According to r²SCAN with spin–orbit coupling, triclinic LaMnN3 in P-1, no. 2 has a magnetic anisotropy energy density of 0.16 MJ/m³ and a magnetocrystalline energy of 0.069 meV per magnetic atom.
At the r²SCAN+U level, Cs2InCrF6 in Fm-3m shows a formation energy from the elements of -2.86 eV atom⁻¹.
At the PET-MAD-S 1.6 (machine-learned potential) level, Cs2HgF6 in Fm-3m shows a V/N of 20.9 Å³ per atom.
At the r²SCAN+rVV10 level, Ba2Mn2Sb2O in P63/mmc shows an absolute local spin moment on Mn including SOC of 3.67 Bohr magnetons.
According to r²SCAN shifted to the HSE06 gap with spin–orbit coupling, cubic CsYbBr3 in Pm-3m, no. 221 has a direct contribution to the absorption coefficient at 589 nm of 0.00 per μm and an ideal solar cell efficiency η (thickness L = 0.5 μm, direct absorption) of 9.7 %.
According to HSE, C replacing O (CO) in amorphous In–Ga–Zn–O (14.3 at.% In, 14.3 at.% Ga, 14.3 at.% Zn and 57.1 at.% O) (remark: this method failed its lab check; a learned potential made the glass) has a σ[ε(+2/0)] over sites, level referenced to the VBM of 0.28 eV.
According to r²SCAN, orthorhombic ZnInCrS4 in Imma, no. 74 has a Pugh's ratio B/G of 2.13, a longitudinal wave speed c_L of 5.64 km/s, a transverse sound velocity of 3.03 km/s, an average acoustic velocity of 3.39 km/s, a Debye temperature of 373 K and a minimum lattice thermal conductivity κ_min of 0.89 W/(m K).
At the r²SCAN level, full-Heusler Fe2TiSi shows a volumetric mass density of 6.93 g/cc, an E_hull (compound itself excluded from the hull) of -37 meV atom⁻¹ and an energy of cohesion of 5.20 eV atom⁻¹.